Calculated properties

| crystal | space group | system | functional | remark | result |
|---|---|---|---|---|---|
| IrAg<sub>7</sub> | #225 | P = 3 GPa | DFT (PBEsol) | - | density of states within about 0.2 eV of the Fermi level 0.416 states/eV per atom |
| Cr4TiC5 | R-3m | - | HSE06 hybrid DFT | - | density of states within about 0.2 eV of the Fermi level 0.188 states/eV per atom; spin polarisation near the Fermi level 59.47 %; largest spin moment on one atom 2.262 μB |
| Ca<sub>2</sub>TiS<sub>2</sub>Se<sub>2</sub> | #139 | lattice fixed to that of Ca<sub>2</sub>HfS<sub>2</sub>Se<sub>2</sub> | OFR2 | - | density of states within about 0.2 eV of the Fermi level 0.191 states/eV per atom |
| Pb<sub>4</sub>SiC<sub>5</sub> | #160 | - | rev-vdW-DF2 | - | density of states within about 0.2 eV of the Fermi level 0.365 states/eV per atom |
| NbWSiC<sub>3</sub> | #156 | under biaxial strain of -0.8% in the (10-10) plane | HSE06 hybrid DFT | - | density of states within about 0.2 eV of the Fermi level 0.288 states/eV per atom; energy relative to the unstrained cell 2.442 meV/atom; mean in-plane stress, positive in tension -3.969 GPa |
| TaTi<sub>2</sub>SiC<sub>4</sub> | #156 | under biaxial strain of -3% in the (10-10) plane | DFT (PBEsol) | - | density of states within about 0.2 eV of the Fermi level 0.268 states/eV per atom; energy relative to the unstrained cell 22.06 meV/atom; mean in-plane stress, positive in tension -9.466 GPa |
| Ba<sub>2</sub>AgCu | #123 | - | rev-vdW-DF2 | - | density of states within about 0.2 eV of the Fermi level 0.975 states/eV per atom |
| PdAg<sub>3</sub> | #139 | - | DFT-LDA | - | density of states within about 0.2 eV of the Fermi level 0.279 states/eV per atom; energy relative to the Pm-3m structure 0.47 meV/atom |
| Ga<sub>3</sub>AlAs<sub>2</sub>N<sub>2</sub> | #35 | - | LAK | - | density of states within about 0.2 eV of the Fermi level 0.071 states/eV per atom |
| TiNbMoPt | F-43m | - | r2SCAN meta-GGA | - | density of states within about 0.2 eV of the Fermi level 0.915 states/eV per atom; mean Fermi velocity 3.340 10⁵ m/s |
| alpha-ThSi2-type lanthanum digermanide | #141 | uniaxially strained by +1.5% along [001], zero transverse strain | LDA+SOC | doubtful | density of states within about 0.2 eV of the Fermi level 0.387 states/eV per atom |
| CdRuNi<sub>2</sub>C | #123 | under uniaxial strain of +1.5% in the [100] direction | DFT (PBEsol) | - | density of states within about 0.2 eV of the Fermi level 0.431 states/eV per atom; energy relative to the unstrained cell 2.134 meV/atom; uniaxial stress, positive in tension 3.746 GPa |
| Mg<sub>2</sub>AlSn | #139 | - | DFT-LDA | - | density of states within about 0.2 eV of the Fermi level 0.388 states/eV per atom; mean Fermi velocity 12.46 10⁵ m/s |
| VGe | #198 | lattice fixed to that of RuGe | HSE06 hybrid DFT | - | density of states within about 0.2 eV of the Fermi level 0.319 states/eV per atom |
| TlSiP | #160 | lattice fixed to that of AlSiP | DFT (PBEsol) | - | density of states within about 0.2 eV of the Fermi level 0.070 states/eV per atom |
| Li<sub>3</sub>Tl | #225 | - | HSE06 hybrid DFT | - | density of states within about 0.2 eV of the Fermi level 0.339 states/eV per atom; mean Fermi velocity 9.821 10⁵ m/s |
| Ni3In2 | P-3m1 | - | r2SCAN meta-GGA | - | density of states within about 0.2 eV of the Fermi level 0.791 states/eV per atom |
| TiPt<sub>3</sub>SiGe | #187 | - | DFT-LDA | doubtful: the smearing may have much effect on the result | density of states within about 0.2 eV of the Fermi level 0.701 states/eV per atom; largest spin moment on one atom 0.000 μB |
| Ga<sub>3</sub>Te<sub>4</sub> | #12 | - | DFT-LDA | - | density of states within about 0.2 eV of the Fermi level 0.250 states/eV per atom |
| V2TiS5Te | P3m1 | - | DFT-LDA | - | density of states within about 0.2 eV of the Fermi level 0.737 states/eV per atom; spin polarisation near the Fermi level -15.94 %; largest spin moment on one atom 0.602 μB |
| VIrSe4 | C2/m | - | rev-vdW-DF2 | - | density of states within about 0.2 eV of the Fermi level 0.907 states/eV per atom; spin polarisation near the Fermi level 35.71 %; largest spin moment on one atom 1.045 μB |
| CoPtPdNi<sub>5</sub> | #123 | under uniaxial strain of -1% in the [110] direction | r2SCAN meta-GGA | - | density of states within about 0.2 eV of the Fermi level 0.970 states/eV per atom; spin polarisation near the Fermi level -68.50 %; largest spin moment on one atom 2.079 μB |
| Co2Zn2Ge | P-3m1 | - | DFT-LDA | - | density of states within about 0.2 eV of the Fermi level 0.601 states/eV per atom |
| BaAgZn6 | P4/mmm | - | DFT (PBEsol) | - | density of states within about 0.2 eV of the Fermi level 0.501 states/eV per atom |
| Y<sub>4</sub>Sb<sub>2</sub>S<sub>3</sub> | #164 | - | r²SCAN+D3(BJ) | - | density of states within about 0.2 eV of the Fermi level 0.099 states/eV per atom |
| NbRuMo<sub>4</sub> | #156 | - | HSE06 hybrid DFT | - | density of states within about 0.2 eV of the Fermi level 0.572 states/eV per atom |
| BaCaCu | #107 | - | r2SCAN meta-GGA | - | density of states within about 0.2 eV of the Fermi level 0.956 states/eV per atom; mean Fermi velocity 3.585 10⁵ m/s; Drude plasma energy (mean over directions) 3.601 eV; Drude plasma energy (in the basal plane) 3.643 eV; Drude plasma energy (along c) 3.515 eV; resistivity times mean free path, ρλ (mean over directions) 17.73 10⁻¹⁶ Ω m² |
| WTi4C5 | I4/m | - | MS-PBEl | - | density of states within about 0.2 eV of the Fermi level 0.264 states/eV per atom |
| Fe<sub>3</sub>Al<sub>5</sub>(110) | #123 | slab thickness = 10.4 Å | r²SCAN+rVV10 | doubtful | density of states within about 0.2 eV of the Fermi level 0.329 states/eV per atom; spin polarisation near the Fermi level -48.90 %; largest spin moment on one atom 2.249 μB |
| PtNi<sub>2</sub>In<sub>4</sub> | #166 | under uniaxial strain of -1.5% in the [0001] direction | DFT (PBEsol) | - | density of states within about 0.2 eV of the Fermi level 0.583 states/eV per atom; energy relative to the unstrained cell 0.740 meV/atom; uniaxial stress, positive in tension -0.610 GPa |
| Pb<sub>2</sub>Si<sub>3</sub> | #166 | - | r2SCAN meta-GGA | - | density of states within about 0.2 eV of the Fermi level 0.052 states/eV per atom |
| CaIr2SiGe | I4mm | +1% biaxial strain in the (100) plane | DFT-LDA | - | density of states within about 0.2 eV of the Fermi level 0.280 states/eV per atom; energy relative to the unstrained cell 2.869 meV/atom; mean in-plane stress, positive in tension 2.650 GPa |